Simulation summary

With PET-OMAD-S (machine-learned potential), we obtain for Rb$_4$BrCl$_3$ (space group Pm$\bar{3}$m, No. 221) an isotropic aggregate V$_S$ of 1.631 km/s and a Debye temperature from elastic wave velocities of 163.2 K. With GGA-PBEsol, we obtain for Mg3PbSe4 (space group Pm-3m) an isotropic aggregate V$_S$ of 2.591 km/s and a Debye temperature from elastic wave velocities of 301.8 K. Calculations on CsK$_3$Br$_4$ (space group Pm$\bar{3}$m, No. 221) with PET-OMAD-S (machine-learned potential) yield an isotropic aggregate V$_S$ of 1.508 km/s and a Debye temperature from elastic wave velocities of 147.7 K. Calculations on HgAlGaS$_4$ (space group I$\bar{4}$, No. 82) with DFT-LDA yield an isotropic aggregate V$_S$ of 2.265 km/s and a Debye temperature from elastic wave velocities of 270.8 K. Calculations on Hf$_2$SiGeS$_2$ (space group P$\bar{4}$m2, No. 115) with GGA-PBEsol yield an isotropic aggregate V$_S$ of 3.345 km/s and a Debye temperature from elastic wave velocities of 433.0 K. With PET-OMat-S (machine-learned potential), we obtain for NaLiSi$_4$N$_6$ (space group Cm, No. 8) an isotropic aggregate V$_S$ of 6.276 km/s and a Debye temperature from elastic wave velocities of 946.4 K. With GGA-PBEsol, we obtain for BeZn$_3$Se$_4$ (space group P$\bar{4}$3m, No. 215) an isotropic aggregate V$_S$ of 2.527 km/s and a Debye temperature from elastic wave velocities of 305.0 K. Calculations on Cu$_3$Al$_2$GaO$_6$ (space group C2/m, No. 12) with GGA-PBEsol yield an isotropic aggregate V$_S$ of 3.678 km/s and a Debye temperature from elastic wave velocities of 563.9 K. Calculations on Mg$_3$ZnO$_4$ (space group I4/mmm, No. 139) (biaxially strained by +2.4% in the (001) plane) with GGA-PBEsol yield an isotropic aggregate V$_S$ of 4.781 km/s and a Debye temperature from elastic wave velocities of 737.6 K. With GGA-PBEsol, we obtain for dolomite (CaMgC$_2$O$_6$) an isotropic aggregate V$_S$ of 3.992 km/s and a Debye temperature from elastic wave velocities of 603.5 K. In the lab, it shows a transverse speed of sound of 4.23 km/s (dolomite, isotropic polycrystalline average) and a Debye temperature of 602.5 K (single crystal, 298 K, from elastic constants, Hill average from single-crystal elastic constants, ultrasonic pulse). Calculations on AlBN$_2$ (space group R3m, No. 160) (biaxially strained by -1.5% in the (0001) plane) with GGA-PBEsol yield an isotropic aggregate V$_S$ of 6.651 km/s and a Debye temperature from elastic wave velocities of 1104 K. With GGA-PBEsol, we obtain for B$_2$AsSb (space group P$\bar{4}$m2, No. 115) (biaxially strained by +2.4% in the (001) plane) an isotropic aggregate V$_S$ of 4.165 km/s and a Debye temperature from elastic wave velocities of 538.1 K. With PET-OMAD-S (machine-learned potential), we obtain for BeZnTe2 (space group P-4m2) an isotropic aggregate V$_S$ of 2.389 km/s and a Debye temperature from elastic wave velocities of 270.3 K. Calculations on Al$_3$AsSb$_2$ (space group P3m1, No. 156) with GGA-PBEsol yield an isotropic aggregate V$_S$ of 2.766 km/s and a Debye temperature from elastic wave velocities of 305.1 K. Calculations on Ba$_3$PbF$_8$ (space group Pm$\bar{3}$m, No. 221) with PET-OMAD-S (machine-learned potential) yield an isotropic aggregate V$_S$ of 1.820 km/s and a Debye temperature from elastic wave velocities of 229.0 K. With GGA-PBE, we obtain for AlB$_2$N$_2$P (space group I$\bar{4}$m2, No. 119) an isotropic aggregate V$_S$ of 7.213 km/s and a Debye temperature from elastic wave velocities of 1119 K.